First-principles data

| Crystal | Symmetry | Functional | in-plane electron effective mass [m₀] | Electron effective mass m<sub>n</sub>* (density of states) [m₀] | Effective conduction band density of states (300 K) [cm^-3] | Energy separation between the two lowest conduction bands [eV] | Hole mass [m₀] | m<sub>h</sub>* (∥ layers) [m₀] |
|---|---|---|---|---|---|---|---|---|
| PtS<sub>2</sub>Cl<sub>2</sub> | C2/m, monoclinic | r2SCAN+rVV10 | 0.66 | 3.5 | 1.7e+20 | 0.45 | 0.63 | 0.42 |
| pharmacolite (CaHAsO<sub>4</sub>·2H<sub>2</sub>O) | - | r2SCAN+rVV10 | 0.53 | 0.52 | 9.5e+18 | 1.67 | 11 | 7.5 |
| KNbOBr<sub>4</sub> | C2, monoclinic | r2SCAN+rVV10 | 1.5 | 5.5 | 3.3e+20 | 0.64 | 2.9 | 2.3 |
| CdPdCl<sub>4</sub> | P2<sub>1</sub>/c, monoclinic | r2SCAN+rVV10 | 2.0 | 2.1 | 7.4e+19 | 0.22 | 2.9 | 2.1 |